Simulation summary

Ag3 Br1 Te1 (space group P2_13) by r²SCAN+rVV10 => unit cell volume 524.2 Å³, number of atoms in the cell 20
alpha-lead(II) oxide by optB88-vdW => unit-cell volume 85.85 Å³, number of formula units Z 2
Ge2 Mn9 Si1 (space group P-3m1) by r²SCAN+rVV10 => volume of the unit cell (12 atoms) 156.8 Å³
As1 Hf1 Sb1 Zr1 (space group P-3m1) by PET-OMat-S (machine-learned potential) => conventional cell volume 356.4 Å³, number of formula units Z 4, volume per atom 22.28 Å³
Ge1 Ni1 O2 (space group P1) by hybrid DFT (HSE06) => unit-cell volume (Z = 2) 104.2 Å³, volume per atom 13.03 Å³
C1 Mo2 Sn1 (space group P-6m2) by DFT (r2SCAN) => cell volume V (Z = 1) 57.99 Å³
zeta-Ta4C3 (space group R-3m) by SevenNet-l3i5 (machine-learned potential) => conventional cell volume (hexagonal axes, Z = 3) 261.2 Å³
ZnS (space group P6422) by DFT (PBE) => conventional cell volume (Z = 3) 109.0 Å³, volume per atom 18.16 Å³
Ba1 Cu1 Pd1 (space group P-6m2) by r²SCAN+rVV10 => unit cell volume 73.62 Å³, number of formula units Z 1
Ca1 La1 (space group P4/mmm) by DFT (r2SCAN) => unit cell volume (2 atoms) 80.42 Å³
F4 In2 O1 Zr1 (space group Pnma) by r²SCAN+rVV10 => cell volume V 561.3 Å³, number of atoms in the cell 32
LaPt4B (space group P6/mmm) by r²SCAN+rVV10 => unit cell volume 198.4 Å³, number of atoms in the cell 12
Ca2 O6 Pb1 Sn1 (space group P4/mmm) by DFT (PBEsol) => unit cell volume (10 atoms) 139.0 Å³
Sr3Ni7N4 (space group Immm) by DFT (r2SCAN) => volume of the unit cell (Z = 2) 441.3 Å³
Cu2 Pt3 Sr1 (space group P6/mmm) by DFT (r2SCAN) => cell volume V (Z = 1) 104.4 Å³
Tl2Cd7Te10 (space group C2) by r²SCAN+rVV10 => unit cell volume (38 atoms) 1338 Å³